BEEF-vdW predicts that Pb₆S₂Te₃Se in C2 (remark: doubtful: it includes the strain energy of another functional's geometry) has an enthalpy of mixing ΔH_mix from the C2/m end members Pb₃SSe₂ and Pb₃STe₂ of 5.819 meV/atom.